Simulation summary

Task: estimate the r2SCAN + spin-orbit coupling result for Cr(C3H6O)2(SCN)2 (P-1, No. 2).
Answer: magnetic anisotropy constant K 0.19 MJ/m³ and anisotropy energy E_ani 0.36 meV per magnetic atom